First-principles data

According to optB88-vdW, RuIrCo (P3m1) (remark: another spin order may be lower) has a net moment per formula unit of 1.40 μB.